Calculated properties

Task: estimate the r2SCAN result for Sc2Pd2GaAl3 (Cm, No. 8).
Answer: compression modulus 114 GPa

Q: What does r2SCAN give for Nb29Se6S4 (C2/m, No. 12)?
A: The compression modulus is 89 GPa.

Q: What does r2SCAN give for Co3H (P6_3/mmc, No. 194)?
A: The compression modulus is 222 GPa.

Q: What does r2SCAN give for HfMoN2 (Pnma)?
A: The compression modulus is 306 GPa.

Q: What does PBEsol give for Sc4CuAg5 (Cmmm)?
A: The compression modulus is 99 GPa.

Task: estimate the r²SCAN+rVV10 result for Sn2PtS6 (P-3m1, No. 164).
Answer: compression modulus 41 GPa

Task: estimate the r2SCAN result for In5S5Cl (P2_1/m, No. 11).
Answer: compression modulus 38 GPa

Q: What does r²SCAN+rVV10 give for InSbTe2 (P4/mmm)?
A: The compression modulus is 52 GPa.

Q: What does PBEsol give for ZrNiB4 (Cmmm, No. 65)?
A: The compression modulus is 254 GPa.

Q: What does r2SCAN give for ScMnGe (P4/nmm, No. 129)?
A: The compression modulus is 92 GPa.

Task: estimate the PBEsol result for Mn6FeCoNi4 (I4/mmm, No. 139).
Answer: compression modulus 187 GPa

Q: What does r2SCAN give for Y4Ti3SnO14 (R-3m, No. 166)?
A: The compression modulus is 198 GPa.